* trigonal BaO$_8$Sb$_2$Zr (P$\bar{3}$m1): PBEsol lowest optical phonon at the zone centre (negative if imaginary) -74.58 cm⁻¹, mean electronic relative permittivity 3.694, long-wavelength refractive index (mean over directions) 1.922, birefringence (extraordinary less ordinary index) -0.044